Simulation summary

According to DFT-PBEsol, Sc₄Ag₂CuAl (space group R-3m, No. 166) has a volume of the conventional unit cell (hexagonal axes, Z = 3) of 447.4 Å³ and a volume per atom of 18.64 Å³.
According to DFT (r2SCAN), Cs3Bi2V3O12 (space group C2/c) has a unit cell volume of 1442 Å³ and a number of atoms in the cell of 80.
At the DFT (r2SCAN) level, Pd4In3Al (space group R3) shows a cell volume V (hexagonal axes, 24 atoms) of 409.4 Å³.
According to DFT-PBEsol, Mg2Ag2BiSb (space group P-4m2) has a volume of the conventional unit cell of 140.5 Å³ and a number of formula units Z of 1.
According to MACE-MPA-0 (machine-learned potential), CoPdSi₂ (space group P2₁, No. 4) has a unit-cell volume of 98.81 Å³, a number of formula units Z of 2 and a volume per atom of 12.35 Å³.
According to hybrid DFT (HSE06), chalcopyrite silver selenogallate has a unit-cell volume (16 atoms) of 401.2 Å³.
According to r2SCAN+rVV10, Gd₂Cu₅Ga₁₂ (space group I4/mmm, No. 139) has a cell volume of 633.1 Å³, a number of formula units Z of 2 and a volume per atom of 16.66 Å³.
At the MACE-MPA-0 (machine-learned potential) level, VO₃ (space group P6₃22, No. 182) shows a volume of the conventional unit cell (Z = 2) of 98.11 Å³.
According to MACE-MPA-0 (machine-learned potential), BaMn₂Sb₂ (space group I4/mmm, No. 139) (remark: not the ground state) has a conventional cell volume of 261.7 Å³, a number of formula units Z of 2 and a volume per atom of 26.17 Å³.
At the DFT (r2SCAN) level, La(SH)₂Br (space group P2₁/m, No. 11) shows a volume of the unit cell (Z = 2) of 248.2 Å³.
At the revPBE0 level, Li₂CrOF₅ (space group Cm, No. 8) shows a volume of the conventional unit cell (18 atoms) of 215.0 Å³.
According to r2SCAN+rVV10, BeAl2Ge2As4 (space group Pc) has a conventional cell volume of 769.0 Å³ and a number of formula units Z of 4.
At the hybrid DFT (HSE06) level, Ag₂GaBTe₄ (space group I-4, No. 82) shows a unit cell volume of 439.7 Å³ and a number of atoms in the cell of 16.
At the PET-OMat-S (machine-learned potential) level, Sc₂ZrPdPt₂ (space group C2/c, No. 15) shows a unit-cell volume (Z = 4) of 458.0 Å³ and a volume per atom of 19.09 Å³.
At the DFT (r2SCAN) level, B₅P₂AsSb₂ (space group Imm2, No. 44) shows a unit cell volume of 289.5 Å³ and a number of formula units Z of 2.
At the DFT-PBEsol level, SrSnF6 (space group R-3) shows a cell volume (hexagonal axes) of 501.0 Å³, a number of formula units Z of 3 and a volume per atom of 20.88 Å³.
At the WC level, RuGe (space group Pm-3m, No. 221) shows a unit cell volume of 27.55 Å³, a number of atoms in the cell of 2 and a volume per atom of 13.78 Å³.
According to MACE-MPA-0 (machine-learned potential), lanthanum yttriate (space group P3m1, No. 156) has a unit cell volume (5 atoms) of 76.42 Å³ and a volume per atom of 15.28 Å³.
At the r2SCAN+rVV10 level, CsBeCl₃ (space group C2/m, No. 12) shows a volume of the unit cell of 548.8 Å³, a number of formula units Z of 4 and a volume per atom of 27.44 Å³.
According to DFT-PBEsol, SrCaSi (space group P-62m) has a unit cell volume (Z = 3) of 264.3 Å³.
According to PBEsol+D3(BJ), RbICl2 (space group P63/mmc) has a cell volume V (Z = 2) of 342.4 Å³.
At the PBE+D3 level, MoPt (space group Pmma) shows a unit cell volume (4 atoms) of 59.72 Å³.
At the DFT-PBEsol level, AgCuIn (space group P-6m2, No. 187) shows a unit cell volume (12 atoms) of 200.0 Å³.
According to N12, GaAl₂N₂P (space group P2₁, No. 4) has a unit cell volume (12 atoms) of 154.8 Å³.
According to r2SCAN+rVV10, Ba₃Ta₂CrO₉ (space group P-3m1, No. 164) has a volume of the unit cell (15 atoms) of 197.4 Å³.
According to r2SCAN+rVV10, CaGeSe₂ (space group Pmn2₁, No. 31) has a cell volume V (8 atoms) of 196.3 Å³.
At the SOGGA11 level, MgAuZn₂ (space group I-4m2, No. 119) shows a unit cell volume of 134.7 Å³ and a number of formula units Z of 2.
At the DFT (LDA) level, BaSrH₃I (space group C2/m, No. 12) shows a conventional cell volume (Z = 4) of 478.6 Å³.
According to r2SCAN+rVV10, Au₄PCl (space group P3, No. 143) has a cell volume of 1601 Å³ and a number of formula units Z of 13.
According to DFT (r2SCAN), Hf₂TaAlC₄ (space group Pmmm, No. 47) has a unit cell volume (Z = 1) of 92.40 Å³.
At the PET-OMat-S (machine-learned potential) level, TiNiAs (space group P6₃/mmc, No. 194) shows a cell volume V of 83.55 Å³ and a number of formula units Z of 2.
According to DFT (LDA), Al₂Pb (space group P-3m1, No. 164) has a unit cell volume (Z = 1) of 65.00 Å³ and a volume per atom of 21.67 Å³.